Ca2RbCsP2 (P4mm, No. 99) by PBEsol -> cell volume per atom 32.8 Å3/atom
GaTi3C (Pm-3m, No. 221), -1.5% equibiaxial strain in (001) by HSE06 -> cell volume per atom 13.7 Å3/atom
Cd2ZnSeTe2 (Cmc21) by Stillinger-Weber (force field) -> cell volume per atom 29.8 Å3/atom
Cu4Co2Ni5 (Cm, No. 8) by EAM (force field) -> cell volume per atom 11.3 Å3/atom
IrAgBi6 (C2/m) by r2SCAN+rVV10 -> cell volume per atom 30.3 Å3/atom
ZnCuPtMg (I-4m2, No. 119) by r²SCAN -> cell volume per atom 14.2 Å3/atom
SnCd2SiAs4 (I-42m, No. 121), ε_[100] = +3.6%, uniaxial by LDA -> cell volume per atom 25.5 Å3/atom
Hf4CN (P-3m1) by r²SCAN -> cell volume per atom 16.0 Å3/atom